Cu₃SrSi₂ in P6/mmm (spin-orbit: if heavy) was studied in linear response in r2SCAN, where its EPC constant λ (r2SCAN, SOC-corrected where applicable) equals 0.55.